First-principles data

Formula	Method	Remark	Vibrational contribution to the entropy at room temperature [k_B per atom]	Zero-point vibrational energy (ZPVE) [meV atom⁻¹]
amorphous Si37Ge23Te40	r2SCAN+rVV10	a learned potential made the glass	4.33	35.4
amorphous Ge13Se53S26Te8	r2SCAN+rVV10	a learned potential made the glass	4.81	30.5
amorphous Al oxynitride with 40% N	r2SCAN+rVV10	a learned potential made the glass	1.48	93.1
amorphous Si47Te27Se26	r2SCAN+rVV10	a learned potential made the glass	4.07	40.2
amorphous Al2O3–HfO2–ZrO2 (24.2 mol% Al2O3, 46 mol% HfO2, 29.8 mol% ZrO2)	r2SCAN+rVV10	a learned potential made the glass	2.09	75.8
amorphous Ta2O5–SiO2–TiO2–Ga2O3 (54 mol% Ta2O5, 20.6 mol% SiO2, 20.6 mol% TiO2, 4.8 mol% Ga2O3)	r2SCAN+rVV10	a learned potential made the glass	2.32	76.0
amorphous Ge17Sb27Te50Se6 (at.%)	r2SCAN+rVV10	a learned potential made the glass	5.81	18.9
amorphous In32Zn30Zr23Hf15 oxide	r2SCAN+rVV10	a learned potential made the glass	2.62	61.9
amorphous Si81Al19 oxide	r2SCAN+rVV10	a learned potential made the glass	1.71	103
amorphous In2O3–MgO (56.2 mol% In2O3, 43.8 mol% MgO)	r2SCAN+rVV10	a learned potential made the glass	2.53	62.3
amorphous Zr51Ta19Cu10P20 (at.%)	r2SCAN	a learned potential made the glass	4.13	31.7
amorphous Ge19Te43S38 (at.%)	r2SCAN+rVV10	a learned potential made the glass; the alloy has partly unmixed	4.80	30.9
amorphous Fe87Zr13 (at.%)	r2SCAN	a learned potential made the glass	3.73	34.7
amorphous Ta2O5–HfO2 (83.5 mol% Ta2O5, 16.5 mol% HfO2)	r2SCAN+rVV10	a learned potential made the glass	2.45	71.4
amorphous La2O3–TiO2–SiO2 (36.1 mol% La2O3, 44.9 mol% TiO2, 19 mol% SiO2)	r2SCAN+rVV10	a learned potential made the glass	2.56	67.2
amorphous Ni49Fe40Hf11 (at.%)	r2SCAN	a learned potential made the glass	3.86	33.5